| Compound | Space group | Method | Average volume of gold atoms by Bader partitioning [Å3] | Average volume of beryllium atoms by Bader partitioning [Å3] |
|---|---|---|---|---|
| Au4Be3 | I4/mmm | DFT-r2SCAN | 21.8 | 2.4 |